Simulation summary

tetragonal perovskite barium titanate | DFT (PBE) | conventional cell volume 67.46 Å³ | number of atoms in the cell 5